DFT results

compound & symmetry & case & functional & surface electron affinity [eV] \\
\hline
Al3As2Sb & Pmn21 & (010) surface, 12.4 Å film & PBEsol & 4.4 \\
AgBiFe$_2$O$_6$(O$_2$) & P1 & (111) face, outermost layer O, subsurface O and FeO, from the bulk band edges & HSE06 & 5.6 \\
Mg7NiO8 & P4/mmm & (201) surface, ending in Mg2O2 over Mg2O2 and MgNiO2, from the bulk band edges & r2SCAN+U & 1.1 \\
SrCaSeS (10$\bar{1}$7) & R3m & outermost layer half a layer of Ca, subsurface S, from the bulk band edges & r2SCAN+rVV10 & 1.9 \\